Mo-Rh-Ir compound Mo2RhIr (space group Pmmm) by DFT-PBEsol => v_t (polycrystal) 3.576 km s⁻¹, θ_D from elastic constants 486.3 K
TaPt (space group Cmcm) by OFR2 => near-Fermi-level density of states (DOS, window half-width ≈ 0.2 eV) 0.898 states/eV per atom, average band velocity magnitude at E_F 3.291 10⁵ m/s
AgIr(SO4)2 (space group C2/m), F on O's site, site 4i at 0.29 0 0.89, in the growth that favours it most by r2SCAN with HSE06 band edges => formation energy (charge +1, Fermi level at VBM) 0.34 eV, formation energy (charge -1, Fermi level at VBM) 3.24 eV
barium gold selenide (Ba2AuSe) (space group Cmcm) by r2SCAN+rVV10 => worst-axis ρ_0λ 171 ×10⁻¹⁶ Ω m²
barium cobalt gold phosphide (BaCoAuP) (space group P4/nmm) by DFT-r2SCAN (remark: metallic, and in good metals electrons carry most of the heat) => Pugh's ratio B/G 2.27, longitudinal sound velocity 3.80 km s⁻¹, speed of sound (transverse waves) 2.00 km s⁻¹, Debye velocity 2.23 km s⁻¹, Debye temperature T_D 240 K, minimum lattice thermal conductivity κ_min 0.56 W m-1 K-1
sodium gallium rhodium oxide (Na2GaRhO4) (space group P2/m) by DFT-HSE06 => computed min. direct gap 3.38 eV, computed band gap with SOC 3.38 eV
barium silver sulfide (BaAg2S2) (space group P-3m1), Ag 3d5/2 core level by DFT-HSE06 => binding energy below the valence band edge 365.15 eV
Mo-Mn-Os-Zn compound MoMnOsZn (space group F-43m) by MACE-MPA-0 (machine-learned potential) => isotropic aggregate V_P 5.035 km s⁻¹, v_t (polycrystal) 2.397 km s⁻¹, θ_D from elastic constants 332.1 K
ordered Cd0.75Zn0.25S0.25Te0.75 (space group R3m) by PET-OMat-S+D3(BJ) (machine-learned potential) (remark: without LO-TO splitting) => ω_max(Γ) 269 cm-1
Sr2Sb2S5 (space group Ima2) by r2SCAN+rVV10 => electron effective mass m_n* (density of states) 0.39 m_0, effective density of states in the conduction band at room temperature 6.1e+18 cm⁻³, energy separation between the two lowest conduction bands 0.16 eV, effective mass (holes) 0.18 m_0, density of states effective mass of holes 0.17 m_0, effective density of states at the valence band edge at room temperature 1.8e+18 cm⁻³
Ba5Y8Mn4O21 (space group I4/m) by PBEsol+DMFT at 600 K with no U on the anions, paramagnetic, at long wavelengths => DMFT refractive index n in the long-wavelength limit 2.13
LaGeSbO6 (space group P312), at a temperature of 300 K by DFT-r2SCAN => lattice thermal conductivity 9.2 W m-1 K-1, k_L (no isotope scattering) 9.3 W m-1 K-1, κ_ph with boundary scattering for 100 nm grains 6.3 W m-1 K-1, thermal diffusivity of the lattice 4.0 mm²/s, constant-volume volumetric heat capacity ρc_v 2.32 MJ/(m³ K), heat-capacity-weighted anharmonic linewidth-to-frequency ratio in percent 1.2
CaBaAsH (space group P63mc) by r2SCAN+rVV10 => V_zz at the Ba nucleus -2.18 ×10²¹ V/m², asymmetry parameter η of the Ba EFG tensor 0.00, abs(C_Q) for Ba 12.5 MHz, frequency of the uppermost Ba NQR line 6.23 MHz, V_zz at the Ca nucleus 1.97 ×10²¹ V/m², asymmetry parameter η of the Ca EFG tensor 0.00
C28H32Cl2MnN8O2 (space group P-1) by r2SCAN+rVV10 => elastic constant C44 7.8 GPa, elastic constant C55 7.4 GPa, elastic constant C66 5.3 GPa, elastic constant C14 -0.6 GPa, elastic constant C15 -0.8 GPa, elastic constant C16 -0.6 GPa
iron rhodium fluoride (FeRhF6) (space group R-3), at a temperature of 600 K by r2SCAN+U => cubic force at classical thermal amplitudes (% of harmonic) 25, percent of heat-carrying phonon scattering due to four-phonon processes 14, wave-like tunneling share of κ_L in percent 8
Ge(111) covered by YAg by r2SCAN with HSE06 band edges (remark: this method failed its lab check) => n-type Schottky barrier 0.30 eV, p-type Schottky barrier 0.35 eV